Computed values

(11$\bar{2}$0) wurtzite cadmium telluride surface in P6$_{3}$mc, hexagonal | r²SCAN | VBM depth below vacuum 5.57 eV; vs experiment: CdTe (F-43m): surface ionisation energy = 5.78 eV
YAgSe2 in P-421m, (100) surface, ending in Se over YAg, from the bulk band edges | HSE | VBM depth below vacuum 6.29 eV
lead(II) chloride, (001)-oriented film, about 9 Å thick, with F for the outermost Cl | HSE06@PBE | VBM depth below vacuum 7.12 eV
(010) C2 K1 Na1 surface in Pnma, orthorhombic, 10.9 Å film | GGA-PBEsol | VBM depth below vacuum 4.62 eV
(110) Ag1 Ga1 Hg2 S4 surface in I$\bar{4}$2m, tetragonal, outermost layer AgGaS$_{2}$, subsurface S, from the bulk band edges | HSE | VBM depth below vacuum 6.25 eV
(10$\bar{1}$0) hexagonal InGaO$_{3}$ surface, outermost layer GaO$_{2}$, subsurface In$_{2}$O$_{2}$, from the bulk band edges | HSE | VBM depth below vacuum 7.30 eV
(001) Cu10 Hg3 S20 Sn5 Zn2 surface in C2, monoclinic, outermost layer S, subsurface Cu, S, Sn, S, Cu, S, Hg, S, Cu and S, from the bulk band edges | r²SCAN | VBM depth below vacuum 6.17 eV
(20$\bar{1}$) N3 Ta1 Ti1 surface in C2/m, monoclinic | r2SCAN+rVV10 | VBM depth below vacuum 7.15 eV
ThZr4Ti2TcSe16 in C2/m, (001) surface | r2SCAN+rVV10 | VBM depth below vacuum 5.94 eV
(0001) As1 K1 Zn1 surface in P6$_{3}$/mmc, hexagonal | r2SCAN+rVV10 | VBM depth below vacuum 1.05 eV
CaYIr, (110) film, about 7 Å thick | GGA-PBEsol | VBM depth below vacuum 3.19 eV
CuMg2(PO4)2 in P-1, (010) surface, ending in half a plane of Cu over O, from the bulk band edges | HSE | VBM depth below vacuum 8.16 eV
(110) antifluorite beryllium carbide surface, outermost layer half a layer of Be$_{2}$C, subsurface Be$_{2}$C, from the bulk band edges | r²SCAN | VBM depth below vacuum 4.41 eV
Li2TiSe3 in C2/m, (131) surface | r2SCAN+rVV10 | VBM depth below vacuum 5.75 eV
Mg2In2O5 in Pbam, (010) surface | r²SCAN | VBM depth below vacuum 6.39 eV
(100) TaCoSr₂O₆ surface in Fm-3m, Sr₂O₂-terminated, with CoTaO₄ beneath, from the bulk band edges | r2SCAN+U | VBM depth below vacuum 4.07 eV